compound; symmetry; functional; result
HoPdSn; #62; DFT (r2SCAN); "mean Ho Bader volume 17.0 Å^3; mean Pd Bader volume 23.6 Å^3; mean Sn Bader volume 24.5 Å^3"
ZrS3; #11; r²SCAN+rVV10; "mean Zr Bader volume 12.1 Å^3; mean S Bader volume 23.9 Å^3"
LiPd6Pt; #225; DFT (r2SCAN); "mean Li Bader volume 3.2 Å^3; mean Pd Bader volume 16.2 Å^3; mean Pt Bader volume 16.7 Å^3"
RaCuScS3; Cmcm; DFT (r2SCAN); "mean Ra Bader volume 28.7 Å^3; mean Cu Bader volume 12.7 Å^3; mean Sc Bader volume 10.3 Å^3; mean S Bader volume 27.2 Å^3"
Ag6GaAl; #123; DFT (r2SCAN); "mean Ag Bader volume 17.8 Å^3; mean Ga Bader volume 15.7 Å^3; mean Al Bader volume 11.9 Å^3"
Sc3Ru3SiAs2; #189; DFT (r2SCAN); "mean Sc Bader volume 10.2 Å^3; mean Ru Bader volume 19.2 Å^3; mean Si Bader volume 12.0 Å^3; mean As Bader volume 21.2 Å^3"
Fr2PoSe2; #36; r²SCAN+rVV10; "mean Fr Bader volume 44.2 Å^3; mean Po Bader volume 41.2 Å^3; mean Se Bader volume 42.9 Å^3"
FeCoRh6; #123; DFT (r2SCAN); "mean Fe Bader volume 9.9 Å^3; mean Co Bader volume 10.1 Å^3; mean Rh Bader volume 14.5 Å^3"
SrPd4Al6; #187; DFT (r2SCAN); "mean Sr Bader volume 17.9 Å^3; mean Pd Bader volume 28.6 Å^3; mean Al Bader volume 9.5 Å^3"
Hf2Ni2Si3; #63; DFT (r2SCAN); "mean Hf Bader volume 13.4 Å^3; mean Ni Bader volume 12.8 Å^3; mean Si Bader volume 16.0 Å^3"
LaAg2SnSe4; #10; r²SCAN+rVV10; "mean Ag Bader volume 19.7 Å^3; mean La Bader volume 21.4 Å^3; mean Sn Bader volume 20.9 Å^3; mean Se Bader volume 28.2 Å^3"
Ca3Pd6Sn5; Pmmn; DFT (r2SCAN); "mean Ca Bader volume 13.9 Å^3; mean Pd Bader volume 22.5 Å^3; mean Sn Bader volume 23.3 Å^3"
InTi5Se2S6; #12; DFT (r2SCAN); "mean In Bader volume 26.6 Å^3; mean Ti Bader volume 9.5 Å^3; mean Se Bader volume 27.4 Å^3; mean S Bader volume 23.7 Å^3"
CsSi2BO6; #142; DFT (r2SCAN); "mean Cs Bader volume 34.5 Å^3; mean Si Bader volume 2.7 Å^3; mean B Bader volume 1.1 Å^3; mean O Bader volume 16.1 Å^3"
C11H12Cl2N2S2; #43; r²SCAN+rVV10; "mean C Bader volume 10.5 Å^3; mean H Bader volume 4.8 Å^3; mean N Bader volume 13.9 Å^3; mean S Bader volume 24.0 Å^3; mean Cl Bader volume 34.5 Å^3"
BaSrIr2N2; #115; DFT (r2SCAN); "mean Ba Bader volume 24.0 Å^3; mean Sr Bader volume 17.1 Å^3; mean Ir Bader volume 26.0 Å^3; mean N Bader volume 12.3 Å^3"